DFT results

* TiSi2O5 (space group P-1): r2SCAN meta-GGA unit cell volume (Z = 6) 598.6 Å³
* La4AsO2 (space group P3): r2SCAN+rVV10 unit cell volume (Z = 11) 1860 Å³
* Hf3Pt2SSe9 (space group P3m1): r2SCAN+rVV10 unit cell volume (Z = 1) 354.0 Å³
* CoNiSi2 (space group P4/mmm): DFT (PBEsol) unit cell volume 42.63 Å³, number of atoms in the cell 4
* antifluorite dilithium sulfide: PBE0 unit cell volume (Z = 4) 182.6 Å³, volume per atom 15.22 Å³
* K2SiSeS2 (space group C2/m): r2SCAN+rVV10 unit cell volume (Z = 4) 670.3 Å³
* LiCrP2Se6 (space group C2): r2SCAN+rVV10 unit cell volume (20 atoms) 454.6 Å³
* LaZn (space group R-3m): r2SCAN meta-GGA unit cell volume (hexagonal axes, 6 atoms) 158.2 Å³, volume per atom 26.37 Å³
* Zr3Sn (space group Pm-3m): HISS unit cell volume 89.02 Å³, number of formula units Z 1
* Th2Fe2In (space group P-6m2): r2SCAN meta-GGA unit cell volume 122.4 Å³, number of atoms in the cell 5
* In3Ag5O4 (space group Cm): DFT (PBEsol) unit cell volume (24 atoms) 443.8 Å³
* ThOTe (space group P4/nmm): vdW-DF2 (remark: it relaxed far from the starting structure) unit cell volume (Z = 2) 159.7 Å³
* Hg4SiO4 (space group P1): r2SCAN+rVV10 unit cell volume 311.6 Å³, number of formula units Z 2
* TlCu3S2 (space group C2/m): r2SCAN+rVV10 unit cell volume 420.7 Å³, number of atoms in the cell 24, volume per atom 17.53 Å³
* Ti2Al2C3 (space group C2/m): r2SCAN meta-GGA unit cell volume 158.6 Å³, number of atoms in the cell 14, volume per atom 11.33 Å³
* CaLaPdCu (space group Amm2): SevenNet-0 (machine-learned potential) unit cell volume (Z = 2) 196.4 Å³
* K2NiMnCl6 (space group P21/c): r2SCAN+U unit cell volume 470.6 Å³, number of atoms in the cell 20
* Ag2WTe4 (space group I-42m): r2SCAN+rVV10 unit cell volume 438.3 Å³, number of formula units Z 2
* Cs12Cr5O16F7 (space group R3): r2SCAN+U unit cell volume (hexagonal axes, 120 atoms) 2826 Å³
* Sr4Sb2O9 (space group P21/c): r2SCAN meta-GGA unit cell volume 859.2 Å³, number of formula units Z 4
* ZrTi2B6 (space group R-3m): DFT (PBE) unit cell volume (hexagonal axes, 27 atoms) 248.3 Å³
* BaSrMg4Au2Ag2 (space group Amm2): DFT-LDA unit cell volume 468.1 Å³, number of formula units Z 2, volume per atom 23.41 Å³
* Cd6Te5S (space group P31m): DFT (PBEsol) unit cell volume 389.5 Å³, number of atoms in the cell 12, volume per atom 32.46 Å³
* Zn2SiGeN4 (space group Pc): r2SCAN meta-GGA unit cell volume 172.7 Å³, number of formula units Z 2